Computed values

formula & symmetry & theory & remark & total magnetic moment [μB/formula unit] \\
\hline
Al20V2La & Fd-3m, cubic & DFT (LDA) & - & 0.00 \\
Al6SnO11 & C2/m & DFT-r2SCAN & - & 0.00 \\
BaLaSi & P4/nmm & DFT-PBE & - & 0.00 \\
AuPd2Ti2 & Cmcm, orthorhombic & DFT-r2SCAN & the magnetic order is undecided & 0.00 \\
GaTi3N4 & P-6m2 & DFT-r2SCAN & - & 0.00 \\
MnCoAl2 & P4/mmm & DFT-r2SCAN & - & 2.01 \\
Mn5O8 & P4332 & r2SCAN+U & - & 9.00 \\
GdNi4In & F-43m & DFT-HSE06 & doubtful & 5.36 \\
AlPdF6 & P-1, triclinic & DFT-r2SCAN & the magnetic order is undecided & 0.00 \\
Y5BiP4 & I4/m & r2SCAN+rVV10 & - & 0.00 \\
GaTlNa2S4 & I-4, tetragonal & DFT-r2SCAN & - & 0.00 \\
antiperovskite La3AlN & Pm-3m & DFT-r2SCAN & - & 0.00 \\
RuNiMgO4 & Imma, orthorhombic & r2SCAN+U & - & 0.00 \\
defect chalcopyrite zinc gallium telluride & - & r2SCAN+rVV10 & - & 0.00 \\
Co2GeS4 & P-42m, tetragonal & DFT-r2SCAN & - & 0.00 \\
CeCs2Cl5 & Pnma, orthorhombic & r2SCAN+U & - & 1.00 \\
ScVO4 & P-1 & r2SCAN+U & - & 0.00 \\
Ti3GeO8 & C222, orthorhombic & r2SCAN+rVV10 & - & 0.00 \\
Co2FeAl & P4/mmm & DFT-r2SCAN & - & 5.01 \\
Co4GdB4 & P4_2/nmc, tetragonal & DFT-PBE & - & 7.33 \\
CsNiO2 & Cmce & r2SCAN+U & - & 0.00 \\
ZrO5C4 & P1, triclinic & r2SCAN+rVV10 & - & 0.00 \\
PtRh5Fe2 & I4/mmm, tetragonal & DFT-r2SCAN & - & 8.34 \\
DyPdPtIn & R-3m & DFT-PBE & 4f moments left out & 0.00 \\
BaGeSb2 & I-42d, tetragonal & DFT-r2SCAN & - & 0.00 \\
Na4O6 & Cc, monoclinic & DFT-r2SCAN & - & 1.0 \\
La2SbBr2 & P-3m1, trigonal & r2SCAN+rVV10 & - & 0.00 \\
Zn2Al2Se5 & P21 & HSEsol & - & 0.00 \\
Ir3ScLu2 & P4/mmm, tetragonal & DFT-r2SCAN & - & 0.00 \\
V5O12P2 & P-1, triclinic & DFT-r2SCAN & - & 0.00 \\
TlCdCrBr6 & P312 & vdW-DF2 & another spin order may be lower & 3.00 \\
CoRuZrGe & F-43m, cubic & DFT-PBEsol & another spin order may be lower & 1.00 \\